- tetragonal YCo4Si2 [#136]: DFT (r2SCAN) local magnetic moment on Y -0.04 μ_B, local magnetic moment on Co 1.54 μ_B, local magnetic moment on Si -0.03 μ_B
- monoclinic LiIn2NpCl6 [#12]: r2SCAN+rVV10 local magnetic moment on Np 3.66 μ_B
- AgAm2Cl8 [C2/m]: r2SCAN+rVV10 local magnetic moment on Ag -0.31 μ_B, local magnetic moment on Am 5.73 μ_B
- monoclinic MnCu5Zn8 [#5]: DFT (r2SCAN) local magnetic moment on Mn 3.97 μ_B
- cubic Sr2NiO4 [#227]: DFT (r2SCAN) local magnetic moment on Ni 2.03 μ_B, local magnetic moment on O 0.39 μ_B
- MnNi8Al2 [C2/m]: DFT (r2SCAN) local magnetic moment on Mn 3.54 μ_B
- tetragonal Mg30NiNbO32 [#123]: r2SCAN+U local magnetic moment on Ni -1.69 μ_B, local magnetic moment on Nb 1.43 μ_B
- tetragonal Ni2PdPt3 [#123]: DFT (r2SCAN) local magnetic moment on Ni 1.05 μ_B, local magnetic moment on Pd 0.30 μ_B
- trigonal CuZnPdF6 [#163]: DFT (r2SCAN) local magnetic moment on Cu -0.74 μ_B, local magnetic moment on Pd 1.41 μ_B
- rhombohedral Li8InO6 [#148]: DFT (r2SCAN) local magnetic moment on O 0.15 μ_B
- orthorhombic CuCrVS4 [#74]: DFT (r2SCAN) local magnetic moment on Cu -0.17 μ_B, local magnetic moment on Cr 2.74 μ_B, local magnetic moment on V 1.45 μ_B
- tetragonal CrPd4PtP [#123]: DFT (r2SCAN) local magnetic moment on Cr 3.43 μ_B, local magnetic moment on P -0.03 μ_B
- KCeUS4 [Imma]: r2SCAN+rVV10 local magnetic moment on U 1.94 μ_B
- cubic Nb3CoAl2C [#227]: DFT (r2SCAN) local magnetic moment on Co 0.20 μ_B
- orthorhombic V5WRh2 [#38]: DFT (r2SCAN) local magnetic moment on W -0.16 μ_B
- tetragonal ReOBr4 [#87]: r2SCAN+rVV10 local magnetic moment on Re 0.38 μ_B, local magnetic moment on Br 0.04 μ_B